First-principles data

At the HSE06+SOC level, CB electrons in ordered Sc₀.₁₂₅Al₀.₈₇₅N [Cm] shows a (PF/τ)_max (300 K, abs(S) ≥ 100 μV/K) of 2.3 ×10¹⁰ W/(m K² s) and a (PF/τ)_max (600 K, abs(S) ≥ 100 μV/K) of 6.7 ×10¹⁰ W/(m K² s).

At the HSE06+SOC level, Al0.375Ga0.625As0.9375P0.0625/Al0.8125Ga0.1875As on GaAs(001) shows a conduction band lineup (Al₀.₈₁₂₅Ga₀.₁₈₇₅As measured from Al₀.₃₇₅Ga₀.₆₂₅As₀.₉₃₇₅P₀.₀₆₂₅) of -0.127 eV, a valence band lineup (Al₀.₃₇₅Ga₀.₆₂₅As₀.₉₃₇₅P₀.₀₆₂₅ measured from Al₀.₈₁₂₅Ga₀.₁₈₇₅As) of 0.235 eV, a computed band gap of Al₀.₃₇₅Ga₀.₆₂₅As₀.₉₃₇₅P₀.₀₆₂₅ of 1.858 eV and a computed band gap of Al₀.₈₁₂₅Ga₀.₁₈₇₅As of 1.967 eV.

At the r2SCAN+rVV10 level, NSbSe [P2₁/c] shows a heat of formation of -0.09 eV per atom.

At the r2SCAN+U level, Fr3CrF6 [Fm-3m] shows a heat of formation of -3.04 eV per atom.

At the HSE06 hybrid DFT level, LiOsPbV [F4̄3m] shows a computed band gap of 0.74 eV.

According to r2SCAN with HSE06's shift, amorphous Ge₃₆Se₃₅Te₂₉ (remark: a learned potential made the glass) has an index of refraction at 1550 nm of 3.388.

At the r2SCAN+rVV10 level, Ba2LaAl2P4 [C2/m] shows an optical absorption per unit volume of a small spherical particle in water between 400 and 700 nm of 6.8 μm²/μm³ and an optical absorption per unit volume of a small spherical particle in water between 700 and 1350 nm of 7.9 μm²/μm³.

At the HSE06 hybrid DFT level, Br₃PdTl [C2/c] shows a computed band gap of 1.73 eV.

According to r2SCAN meta-GGA, MoSiZr [I4/mmm] has a B0 of 174 GPa.

According to rVV10, a 2D slab of HfSe₆SnZr [R3] (1L) (remark: doubtful: the gap is so narrow that the bands may be crossed or inverted) has a computed lowest direct band-gap energy E_dir of 0.425 eV.

At the r2SCAN+SOC level, IrLaP₂Ru [P4/nmm] shows a density of states within about 0.2 eV of the Fermi energy of 0.323 states/eV per atom.

At the r2SCAN meta-GGA level, Mo₂N₃Ti₂ [I4/mmm] shows a heat of formation of -1.20 eV per atom.